First-principles data

## SrLaAu2P2 in #164, at the lattice parameters of SrLaPt2P2
HSE06 hybrid DFT results
lowest optical phonon frequency at Γ (imaginary shown as negative): 63.36 cm-1

## chalcopyrite CuBS2, biaxially strained by +2.25% in the (100) plane
DFT (PBEsol) results
lowest optical phonon frequency at Γ (imaginary shown as negative): 101.0 cm-1
average electronic part of the relative permittivity: 8.693
isotropically averaged refractive index n(λ → ∞): 2.948

## Hf2GaSb3 in #115, P = 1.5 GPa
HISS results
lowest optical phonon frequency at Γ (imaginary shown as negative): 82.01 cm-1

## Mg6HfO8 in #225
PET-OMat-S (machine-learned potential) results
lowest optical phonon frequency at Γ (imaginary shown as negative): 143.8 cm-1
lattice thermal conductivity at 300 K, averaged over x, y and z: 6.794 W m⁻¹ K⁻¹
mean phonon thermal conductivity κ_ph at 300 K, excluding phonon-isotope scattering: 6.857 W m⁻¹ K⁻¹

## Cs2AgAuTe2 in P-6m2
r2SCAN meta-GGA results
lowest optical phonon frequency at Γ (imaginary shown as negative): 30.83 cm-1

## NaLaAuBi in #216
DFT (PBEsol) results
lowest optical phonon frequency at Γ (imaginary shown as negative): 47.82 cm-1

## Ir5Pt3 in P4/mmm, at 5 GPa
PET-MAD-S 1.6 (machine-learned potential) results
lowest optical phonon frequency at Γ (imaginary shown as negative): 52.58 cm-1

## HfVO4 in #109
MACE-MPA-0 (machine-learned potential) results
lowest optical phonon frequency at Γ (imaginary shown as negative): 89.31 cm-1

## MgZn2S3 in #115
DFT (PBEsol) results
lowest optical phonon frequency at Γ (imaginary shown as negative): 55.47 cm-1
lattice thermal conductivity at 300 K, averaged over x, y and z: 15.04 W m⁻¹ K⁻¹
phonon thermal conductivity κ_ph in the plane normal to c at 300 K: 17.44 W m⁻¹ K⁻¹
c-axis component of the lattice thermal conductivity tensor at 300 K: 10.24 W m⁻¹ K⁻¹
mean phonon thermal conductivity κ_ph at 300 K, excluding phonon-isotope scattering: 15.84 W m⁻¹ K⁻¹

## Cs2NaIrCl6 in #225, +1.6% axial strain along [110] at fixed cross-section
DFT (PBEsol) results
lowest optical phonon frequency at Γ (imaginary shown as negative): 40.07 cm-1
average electronic part of the relative permittivity: 3.308
isotropically averaged refractive index n(λ → ∞): 1.819

## AuGaS2 in #122
BEEF-vdW results
lowest optical phonon frequency at Γ (imaginary shown as negative): -44.03 cm-1

## BaSiTe3 in #12
DFT (PBEsol) results
lowest optical phonon frequency at Γ (imaginary shown as negative): 26.23 cm-1